| crystal | space group | functional | mean distance from the Ba site to its 6 nearest neighbours [Å] |
|---|---|---|---|
| monoclinic BaCdH2O2F2 | Pm | r²SCAN | 2.629 |